First-principles data

* D019 yttrium trialuminide (space group P63/mmc, No. 194): vdW-DF-cx unit cell volume 155.0 Å³, number of atoms in the cell 8
* SrFe2ZrO6 (space group Imm2, No. 44): MACE-MPA-0 (machine-learned potential) cell volume 240.7 Å³, number of atoms in the cell 20
* Cs2RbInF6 (space group Fm-3m, No. 225): DFT-PBEsol unit cell volume 839.6 Å³, number of formula units Z 4
* FeAu5 (space group C2/m, No. 12): DFT-PBEsol unit cell volume 194.8 Å³, number of atoms in the cell 12